| Crystal | Theory | Remark | Result |
|---|---|---|---|
| TaSe3 (10-1) [P21/m]/YInO3 (11-20) [P63cm] interface | r2SCAN+rVV10 | this method failed a lab check: work of separation | work of separation 0.43 J/m² |
| PbTiO3 (110) [Pm-3m]/P (010) [Cmce] interface | r2SCAN+rVV10 | - | work of separation 0.35 J/m²; shortest distance across 1.67 Å; interface dipole -1.22 eV |